First-principles data

At the DFT-r2SCAN level, GdNi₂Ir₃ (space group P6/mmm) shows a DOS at E_F with SOC of 0.78 per eV per atom.